At the PET-MAD, on structures that it relaxed and DFT didn't level, the (010) surface plane of monoclinic Ti3V3Ge5 (No. 12) (remark: on (010), with the saddle 0.32 eV below the gas) shows a dissociative adsorption barrier of gas-phase H2O (MLIP, on MLIP-relaxed structures) of 0.00 eV.